DFT results

At the DFT (LDA) level, Ca2CdO3 (space group P-3m1) shows a volume of the conventional unit cell of 77.28 Å³, a number of formula units Z of 1 and a volume per atom of 12.88 Å³.
At the PET-OMat (a learned potential that was trained on PBE), at its own relaxed structure and not DFT's level, orthorhombic PtSi (space group Pnma) shows a unit cell volume (8 atoms) of 122.5 Å³.
According to DFT (r2SCAN), TiVNb$_{2}$N$_{2}$ (space group Imm2, orthorhombic) has a conventional cell volume of 153.8 Å³ and a number of atoms in the cell of 12.
At the MACE-MPA-0 (machine-learned potential) level, Sc$_{3}$GaO$_{6}$ (space group R$\bar{3}$, rhombohedral) shows a volume of the unit cell (hexagonal axes) of 361.2 Å³ and a number of formula units Z of 3.
According to DFT (PBEsol), PtSi2 (space group Fm-3m) has a cell volume V (12 atoms) of 191.7 Å³.
According to DFT (r2SCAN), ytterbium (space group Im$\bar{3}$m, cubic) has a unit-cell volume of 67.48 Å³ and a number of atoms in the cell of 2.
At the DFT (r2SCAN) level, V$_{9}$InSn$_{2}$ (space group P4$_{2}$/mmc, tetragonal) shows a unit cell volume of 382.6 Å³, a number of formula units Z of 2 and a volume per atom of 15.94 Å³.
According to DFT (r2SCAN), MgNiGaO$_{4}$ (space group Imma, orthorhombic) has a volume of the unit cell of 276.2 Å³ and a number of atoms in the cell of 28.
At the SevenNet-0 (machine-learned potential) level, YReRu2Si2 (space group Cmmm) shows a unit-cell volume of 197.1 Å³, a number of formula units Z of 2 and a volume per atom of 16.42 Å³.
According to MACE-MPA-0 (machine-learned potential), Cr3Au7 (space group C2/m) (remark: not the ground state) has a unit-cell volume (20 atoms) of 350.2 Å³.
At the DFT (r2SCAN) level, RhZn$_{2}$ (space group Cmcm, orthorhombic) shows a volume of the conventional unit cell (12 atoms) of 161.3 Å³.
At the r2SCAN+rVV10 level, NaLaTc$_{2}$O$_{6}$ (space group R$\bar{3}$, rhombohedral) shows a volume of the conventional unit cell (hexagonal axes, 60 atoms) of 714.6 Å³.
According to DFT (r2SCAN), Li$_{3}$Ga (space group Fm$\bar{3}$m, cubic) has a unit-cell volume of 254.5 Å³ and a number of atoms in the cell of 16.
At the DFT (r2SCAN) level, RbYTiO4 (space group I4mm) shows a volume of the conventional unit cell (Z = 2) of 222.4 Å³ and a volume per atom of 15.89 Å³.
According to DFT (r2SCAN), KVW$_{2}$O$_{9}$ (space group Cmm2, orthorhombic) has a volume of the conventional unit cell (26 atoms) of 359.1 Å³.
At the DFT (LDA) level, Cs2SnF6 (space group Fm-3m) shows a unit cell volume of 634.3 Å³ and a number of formula units Z of 4.
According to hybrid DFT (HSE06), Tl2(CN2)3 (space group R-3c) has a unit cell volume (hexagonal axes) of 1024 Å³ and a number of formula units Z of 6.
According to r2SCAN+rVV10, Mg$_{2}$SiSe$_{4}$ (space group I$\bar{4}$, tetragonal) has a cell volume of 352.4 Å³ and a number of atoms in the cell of 14.
According to DFT (LDA), Sr$_{2}$ZrNi$_{3}$Sb$_{4}$ (space group P$\bar{4}$m2, tetragonal) has a unit cell volume of 213.3 Å³ and a number of atoms in the cell of 10.
According to DFT (r2SCAN), Ta$_{3}$C$_{2}$N (space group P6$_{3}$/mmc, hexagonal) has a conventional cell volume (Z = 2) of 133.0 Å³.
According to r2SCAN+U, Ni(ClO2)Cl2 (space group Pc) has a unit cell volume (24 atoms) of 471.1 Å³ and a volume per atom of 19.63 Å³.
At the DFT (r2SCAN) level, Cu5InSb (space group P4/mmm) shows a cell volume V of 108.2 Å³, a number of formula units Z of 1 and a volume per atom of 15.45 Å³.
According to PET-MAD-S 1.6 (machine-learned potential), TiNbN2 (space group C2/m) has a cell volume (Z = 4) of 162.4 Å³.
At the SevenNet-l3i5 (machine-learned potential) level, Nb$_{4}$AlGeC$_{2}$ (space group P$\bar{6}$m2, hexagonal) shows a volume of the conventional unit cell (8 atoms) of 118.0 Å³ and a volume per atom of 14.75 Å³.
At the optB86b-vdW level, WHfTe$_{4}$ (space group P3m1, trigonal) shows a unit cell volume of 165.2 Å³ and a number of formula units Z of 1.
At the r2SCAN+rVV10 level, TmLuO2(O2) (space group P-1) shows a volume of the conventional unit cell (12 atoms) of 167.0 Å³.
At the DFT (PBEsol) level, Zn$_{2}$VO$_{4}$ (space group Fd$\bar{3}$m, cubic) shows a cell volume V (Z = 8) of 589.3 Å³.
At the r2SCAN+rVV10 level, CsPtNpS$_{3}$ (space group Cmcm, orthorhombic) shows a unit-cell volume (Z = 4) of 614.4 Å³ and a volume per atom of 25.60 Å³.
At the SevenNet-l3i5+D3(BJ) (machine-learned potential) level, PbMn$_{2}$I$_{6}$ (space group C2/m, monoclinic) shows a unit cell volume (18 atoms) of 644.0 Å³ and a volume per atom of 35.78 Å³.
At the DFT (PBE) level, PrVSi$_{3}$ (space group P6$_{3}$/mmc, hexagonal) shows a cell volume of 177.8 Å³ and a number of atoms in the cell of 10.
According to DFT (PBE), alpha-BiB3O6 (space group C2) (remark: it relaxed far from the starting structure) has a cell volume (20 atoms) of 248.4 Å³.
According to PET-MAD-S 1.6 (machine-learned potential), tungsten trisulfide (space group P4/ncc, tetragonal) (remark: doubtful: it relaxed to a cell whose proportions differ from the given one's by over 8%) has a conventional cell volume of 362.1 Å³ and a number of formula units Z of 4.